## calcite-type iron borate
GGA-PBEsol results
volume of the unit cell (hexagonal axes, 30 atoms): 263.9 Å³
volume per atom: 8.796 Å³

## CaPtAuIn in R3m
SevenNet-l3i5 (machine-learned potential) results
volume of the unit cell (hexagonal axes, Z = 3): 275.2 Å³

## BaAgAlH6 in F-43m
GGA-PBEsol results
volume of the unit cell (36 atoms): 450.5 Å³

## Nb4Co6SiGe in P-6m2
GGA-PBEsol results
volume of the unit cell: 301.6 Å³
number of formula units Z: 2

## nitrogen in P6_3/mmc
BEEF-vdW results
volume of the unit cell (4 atoms): 88.01 Å³

## Ba2RuNbO6 in P4/mmm
CHGNet 0.3.0 (machine-learned potential) results
volume of the unit cell: 139.7 Å³
number of atoms in the cell: 10

## CaBeB2O5 in I-4
r²SCAN results
volume of the unit cell (18 atoms): 252.4 Å³

## AgAl3 in Pmmn
GGA-PBEsol results
volume of the unit cell (8 atoms): 129.4 Å³
volume per atom: 16.17 Å³

## RbCO2N5 in Cc
r²SCAN results
volume of the unit cell: 545.4 Å³
number of formula units Z: 4
volume per atom: 15.15 Å³

## Sn3Si2 in Imm2
GFN1-xTB (tight binding) results
volume of the unit cell: 557.0 Å³
number of formula units Z: 4
volume per atom: 27.85 Å³

## Nb2WSi3Ge3 in C2
r2SCAN+SOC results
volume of the unit cell (Z = 2): 269.0 Å³

## cinnabar (mercury sulfide) in P3_121
HSE06+D3 results
volume of the unit cell (Z = 3): 138.2 Å³